Simulation summary

## Ba2CuTaO6 in Fm-3m
r²SCAN results
maximum oxygen nuclear quadrupole resonance (NQR) frequency: 1.46 MHz

## Ta2 Te3 in C2/m, No. 12, neutral tellurium vacancy, 4i, frac. coords. 0.4 0 0.03, μ_Te at the Te-rich limit
r2SCAN+rVV10 results
defect formation energy (no ionic relaxation): 3.32 eV
net magnetic moment change Δμ: 0.0 μB

## Co4Ni2Ir3 in C2/m
r²SCAN results
⟨q_Bader⟩(Co): 0.30 e
⟨q_Bader⟩(Ni): 0.08 e
⟨q_Bader⟩(Ir): -0.46 e

## C8H4CuN2O4 in Pnma
r2SCAN+rVV10 results
average spin moment per Cu atom including induced moments: 1 μB

## HfSe3(001) on LaTaO4(001)
r2SCAN+rVV10 results
ideal work of separation: 0.37 J m⁻²
shortest distance across the interface: 3.29 Å
potential step due to the interface dipole: 0.00 eV

## Au1 Ba1 Ca1 Ga1 in R3m, No. 160
WC results
electronic density of states near the Fermi level (within about 0.2 eV): 0.671 states/eV per atom

## Ge1 Mg1 O6 W1 in P-31c, No. 163
r²SCAN results
electron DOS effective mass: 1.1 m_0
conduction band effective density of states N_c at 300 K: 3e+19 per cm³
energy offset of the second conduction band from the first: 0.00 eV
hole effective mass: 2.8 m_0
valence band DOS mass: 8.9 m_0
effective DOS N_v (T = 300 K): 6.7e+20 per cm³

## Cr1 Cs2 F6 K1 in Fm-3m, No. 225
r2SCAN+U shifted to the HSE06 gap results
refractive index in the long-wavelength limit: 1.51
high-frequency dielectric constant ε_∞: 2.29
589 nm refractive index: 1.52
Abbe number (ν_d): 84
photon energy at which the direct absorption coefficient reaches 1 μm⁻¹: 8.45 eV
calculated excess of the optical onset over the energy gap: 2.50 eV